Simulation summary

With PBE+D3(BJ), we obtain for Ba2AuInCl8 [P4mm] a volume of the unit cell (Z = 1) of 347.9 Å³.
Calculations on Fe5RhNi2 [I4/mmm] with MACE-MPA-0 (machine-learned potential) yield a volume of the unit cell of 193.5 Å³ and a number of atoms in the cell of 16.
With r2SCAN+rVV10, we obtain for Cu3AuTiSe4 [P-43m] a volume of the unit cell (9 atoms) of 186.6 Å³.
With PET-MAD-S 1.6 (machine-learned potential), we obtain for GaAlB2P4 [Cm] a volume of the unit cell of 249.2 Å³, a number of formula units Z of 2 and a volume per atom of 15.57 Å³.